{"formula": "CH7N7O4", "sg": "Pc", "xc": "rVV10", "remark": "doubtful", "conduction-band effective mass [m0]": 5.92}
{"formula": "CaSn(PO4)2", "sg": "C2/c", "xc": "r2SCAN", "conduction-band effective mass [m0]": 0.71}